Compound  Space group  Case  Theory  Remark  Result  experiment
Mo2Ru3  P3m1  +0.75% uniaxial strain along [0001]  r²SCAN  -  mean transverse strain -0.189 %  -
monoclinic ZrO2  P21/c  complex formed by a substitutional magnesium impurity at the zirconium site and a substitutional gallium impurity at the zirconium site  HSE06  -  metastable transition level above valence band (-2/-3) 1.47 eV; metastable transition level below conduction band (-2/-3) 3.74 eV  -
WCl6  R-3  -  vdW-DF2  -  formation energy -1.15 eV per atom  formation enthalpy -593.7 kJ/mol (298.15 K)
Cs2RbKCd4P4  C2/m  +2% biaxial strain in the (010) plane  r²SCAN  -  longest distance from Cd to its first shell of neighbours 2.591 Å; strain normal to the (010) plane -0.906 %  -
MgSn(AsO4)2  C2/m  at 300 K  r²SCAN  -  median free path (heat carriers) 34 nm; median speed (heat carriers) 3.0 km/s; median lifetime (heat carriers) 11 ps  -
K2ReF8  Pnma  -  r²SCAN  -  mean spins with what they induce (Re) 1 μB  -
BaLa3As3S  P42/mcm  -  r²SCAN  -  density 5.51 g/cm³; energy above competing phases 32 meV/atom; cohesive energy 5.13 eV/atom  -
ScIr2Ga  Fm-3m  -1% isotropic strain within the (110) plane  PBEsol  without LO-TO splitting  highest zone-center phonon 299 cm⁻¹  -